DFT results

SevenNet-0 (machine-learned potential) predicts that Ag1 Au2 Cu2 In1 (P3m1) has a cell volume V of 101.8 Å³ and a number of formula units Z of 1.
DFT (PBEsol) gives Cu2Ni2Al5Si3 (Fmm2) a cell volume V (Z = 4) of 691.4 Å³ and a volume per atom of 14.40 Å³.
DFT (PBE) gives O6 Pb1 Sn1 Sr1 Zr1 (P4/mmm) a cell volume V (Z = 2) of 288.4 Å³ and a volume per atom of 14.42 Å³.
HSE06 hybrid DFT gives Co1 Pd1 Pt1 Y4 (P2/m) a cell volume V (Z = 2) of 318.2 Å³.